Calculated properties

dilithium peroxide (Pnma, orthorhombic) by HSE06+BSE -> binding energy of the lowest Q = 0 exciton 3.410 eV